Simulation summary

When amorphous indium gallium aluminum zinc oxide (In0.43Ga0.37Al0.13Zn0.07O1.465) is calculated with r2SCAN+rVV10 (remark: a learned potential made the glass), the Cahill-Pohl lower limit to the thermal conductivity at 300 K is 0.99 W/m-K, the high-T Cahill-Watson-Pohl minimum thermal conductivity is 1.1 W/m-K, the longitudinal speed of sound is 5.30 km/s and the transverse acoustic velocity is 2.73 km/s.
When La4Bi2SbSe (P2/m) is calculated with r2SCAN+rVV10, the ħω_p (intraband, unscreened) is 3.01 eV, the energy of the lowest plasmon mode is 0.84 eV, the width of the transparency window above the plasmon is 0.24 eV, the solar absorptance of an opaque sample is 64 %, the VLT (10 nm film) is 41 % and the hyperbolic bandwidth is 0.00 eV.
We ran r2SCAN with spin–orbit coupling on Co6AlGe (P4/mmm) and found that its spin contribution to the magnetization is 1.18 T.
We ran r2SCAN+rVV10 on Dy4InSe3 (I4/mmm) and found that its V/N is 25 Å^3/atom.
We ran DFT-r2SCAN on BaPtIn6 (P4/mmm) and found that its bulk modulus B0 is 58 GPa.
We ran DFT-r2SCAN on a ZrW2/Si (110) Schottky junction and found that its specific interfacial energy is -0.19 J m-2.
When C9H8INO2S (P-1) (at 3 GPa) is calculated with r2SCAN+D3(BJ), the distance from H to its farthest first-shell neighbor is 1.091 Å and the ΔV/V0 is -14.52 %.
We ran DFT-r2SCAN on CaAg5Al7 (Imm2) and found that its intensity reflection coefficient at 450 nm is 68 %, its intensity reflection coefficient at 550 nm is 66 %, its intensity reflection coefficient at 633 nm is 66 % and its intensity reflection coefficient at 650 nm is 66 %.
When Au (110) (Fm-3m)/HgCdO2 (010) (C2/m), fit 3 is calculated with r2SCAN+rVV10 (remark: this method failed a lab check: work of separation), the work of separation W_sep is 1.07 J m-2.
We ran r2SCAN+U on Ba3SrCo4O12 (Pm) and found that its V/N is 13 Å^3/atom.
When silver bismuth selenide (100) (Fd-3m) is calculated with r2SCAN+rVV10, the VBM depth below vacuum is 4.6 eV.
We ran r2SCAN+rVV10 on C6H12O4S (P21) and found that its ratio of bulk to shear moduli (K/G) is 1.92, its vl is 4.69 km/s, its vt is 2.60 km/s, its vm is 2.89 km/s, its TD is 434 K and its amorphous limit of the lattice thermal conductivity is 1.4 W/m-K.
We ran EAM (force field) on MgZrAg (P4/nmm) (remark: doubtful: it relaxed to a cell whose proportions differ from the given one's by over 8%) and found that its wavenumber of the lowest-lying optical phonon at the Brillouin zone centre (negative if imaginary) is 81.22 cm-1.
We ran r2SCAN+rVV10 on MnPtS4 (C2/m) and found that its effective mass of electrons at an angle of 6° to the crystallographic c axis is 0.65 mₑ, its electron effective mass along [010] is 0.86 mₑ and its me* at 6° from the (100) plane normal is 1.8 mₑ.
We ran DFT-r2SCAN on Ta4MoRh (P4/mmm) and found that its C_abs/V of a small sphere in water (400–700 nm) is 12 μm²/μm³ and its C_abs/V of a small sphere in water (700–1350 nm) is 3.5 μm²/μm³.
We ran DFT-r2SCAN on Ba2CePaO6 (Fm-3m) and found that its magnetization M is 0.1 μB per atom.
When Ag3Sn2Ge3P6 (I-43m) (carriers: electrons) is calculated with HSE06 with spin-orbit coupling where it matters, over all directions, the electron effective mass m* is 0.25 mₑ.
We ran r2SCAN+rVV10 on TlBaPS4 (P21/m) and found that its bulk modulus B0 is 22 GPa.
When K2AgH3 (Cmce) is calculated with DFT-r2SCAN, the number of 3p electrons per potassium atom in filled states is 6.0, the band center ε_3p − E_VBM of occupied K states is -13.87 eV, the number of 4d electrons per silver atom in filled states is 9.8, the band center ε_4d − E_VBM of occupied Ag states is -3.38 eV, the number of 1s electrons per hydrogen atom in filled states is 1.5 and the band center ε_1s − E_VBM of occupied H states is -2.37 eV.
When BiCdSe2I (C2/m) is calculated with HSE06 with spin–orbit coupling, the relaxation-time-normalized electrical conductivity of the undoped crystal at 900 K is 0.00060 ×10¹⁸ per Ω m s.
We ran DFT-r2SCAN on Zr6RhGa2 (P-62m) and found that its bulk modulus B0 is 114 GPa.
When Lu10CuAu (I4/mmm) is calculated with PET-OMat-S (machine-learned potential), the wavenumber of the lowest-lying optical phonon at the Brillouin zone centre (negative if imaginary) is 39.20 cm-1.
When Mg (0001) (P63/mmc)/PtTe2 (0001) (P-3m1) is calculated with r2SCAN+rVV10, the work of separation W_sep is 0.769 J m-2, the minimum interfacial distance is 2.84 Å and the Φ(film) − Φ(substrate) is -0.645 eV.
When C26H22N2O10S2 (P-1) is calculated with r2SCAN+rVV10, the nitrogen electric field gradient (Vzz) is 2.15 ×10²¹ V/m², the N quadrupolar asymmetry parameter ηQ is 0.12, the N quadrupolar coupling constant CQ (absolute value) is 1.06 MHz, the highest NQR transition frequency for N is 0.827 MHz, the sulfur electric field gradient (Vzz) is 1.13 ×10²¹ V/m² and the S quadrupolar asymmetry parameter ηQ is 0.88.